| Crystal | Symmetry | Case | Theory | E<sub>form</sub> [eV] |
|---|---|---|---|---|
| LaBiGa<sub>2</sub>O<sub>6</sub> | R3 | neutral Bi-on-Ga antisite (Bi<sub>Ga</sub>) (site 1 of 2), 30-atom cell, from the pure elements | PBE | 3.50 |
| Li<sub>2</sub>HgI<sub>4</sub> | P-42m | neutral vacancy on the Li sublattice (V<sub>Li</sub>), 28-atom cell, from the pure elements | PET-OMat-S (machine-learned potential) | 3.05 |